Computed values

According to r2SCAN, trigonal BaSi2 (face: (0 0 1)) has a share of the equilibrium shape on {0001} of 0.0 %.